Task: estimate the r2SCAN result for Ti6CuAl3 [P21/m].
Answer: mean atoms-in-molecules (AIM) charge on Ti 0.64 e, mean atoms-in-molecules (AIM) charge on Cu -1.13 e and mean atoms-in-molecules (AIM) charge on Al -0.91 e